First-principles data

LDA predicts that FeB-type TiSi has a volume of the conventional unit cell of 113.2 Å³ and a number of atoms in the cell of 8.

r²SCAN predicts that Hf6VZn5 (Cmmm) (remark: doubtful) has a volume of the conventional unit cell of 428.5 Å³, a number of formula units Z of 2 and a volume per atom of 17.85 Å³.

r²SCAN predicts that WBeB (I41md) has a volume of the conventional unit cell of 110.9 Å³, a number of formula units Z of 4 and a volume per atom of 9.240 Å³.

r²SCAN gives Tm2CoSi2 (C2/m, no. 12) a volume of the conventional unit cell (20 atoms) of 358.6 Å³.

GGA-PBEsol predicts that FeRuCo6Ni6 (Amm2, no. 38) has a volume of the conventional unit cell (Z = 2) of 297.9 Å³.

GGA-PBEsol predicts that CdBi2O6 (C2/m, no. 12) has a volume of the conventional unit cell (18 atoms) of 269.0 Å³.

revTPSS gives beta-brass (CuZn) a volume of the conventional unit cell of 24.42 Å³ and a number of atoms in the cell of 2.

GGA-PBE gives O'3-NaNiO2 a volume of the conventional unit cell of 81.95 Å³, a number of formula units Z of 2 and a volume per atom of 10.24 Å³.

AM05 gives Sr2TiNbO6 (P4/mmm, no. 123) a volume of the conventional unit cell (10 atoms) of 124.9 Å³.

r²SCAN gives ScAlSb2 (P4/mmm, no. 123) a volume of the conventional unit cell of 99.88 Å³, a number of atoms in the cell of 4 and a volume per atom of 24.97 Å³.

PET-OMAD-S (machine-learned potential) predicts that Nb6Mo (R-3, no. 148) has a volume of the conventional unit cell (hexagonal axes, Z = 3) of 360.8 Å³.

GFN1-xTB (tight binding) gives CaGa2O4 (Fd-3m, no. 227) a volume of the conventional unit cell (56 atoms) of 634.4 Å³.

GFN1-xTB (tight binding) predicts that NiAs-type AlAs (P6_3/mmc, no. 194) (remark: doubtful: it relaxed to a cell whose proportions differ from the given one's by over 8%) has a volume of the conventional unit cell (4 atoms) of 67.04 Å³.

r²SCAN+rVV10 gives CsY4Se5 (P-6m2, no. 187) a volume of the conventional unit cell of 266.9 Å³ and a number of atoms in the cell of 10.

GGA-PBEsol predicts that ordered CaSe0.8Te0.2 (I4/m, no. 87) has a volume of the conventional unit cell of 529.0 Å³ and a number of atoms in the cell of 20.

PET-OMAD-S (machine-learned potential) predicts that TiMoGe2Si2 (C2, no. 5) has a volume of the conventional unit cell (12 atoms) of 171.6 Å³.

rev-vdW-DF2 predicts that Hf3S2Te4 (P3m1) has a volume of the conventional unit cell of 244.6 Å³ and a number of atoms in the cell of 9.

r²SCAN gives AgBi3 (Imm2, no. 44) a volume of the conventional unit cell of 237.0 Å³ and a number of formula units Z of 2.

GGA-PBEsol gives Pd2NiF8 (C2/m) (remark: not the ground state) a volume of the conventional unit cell (Z = 2) of 265.3 Å³ and a volume per atom of 12.06 Å³.

GGA-PBEsol gives TaMnPt2 (I4/mmm, no. 139) a volume of the conventional unit cell of 117.6 Å³ and a number of formula units Z of 2.

SevenNet-l3i5 (machine-learned potential) gives NaTi2O4 (Fd-3m, no. 227) a volume of the conventional unit cell of 662.4 Å³ and a number of formula units Z of 8.

GGA-PBEsol gives MgZr2O5 (Cmcm, no. 63) a volume of the conventional unit cell of 432.3 Å³ and a number of formula units Z of 4.

r²SCAN predicts that FrCsSe2 (P-62m) has a volume of the conventional unit cell of 559.0 Å³ and a number of atoms in the cell of 12.

PET-MAD-S 1.6 (machine-learned potential) gives TaNb2W3C5 (Cm, no. 8) a volume of the conventional unit cell (22 atoms) of 250.4 Å³ and a volume per atom of 11.38 Å³.